DFT results

## Cs1 Ga1 P1(001) (space group C2/m, no. 12)
r²SCAN+rVV10 results
work function Φ: 2.1 eV